Computed values

- NbCoPtAl in F-43m: r²SCAN density of states within about 0.2 eV of the Fermi energy 0.693 states/eV per atom, ⟨vF⟩ 3.374 10⁵ m/s, spin polarization near EF -29.36 %, largest on-site spin moment 1.733 μB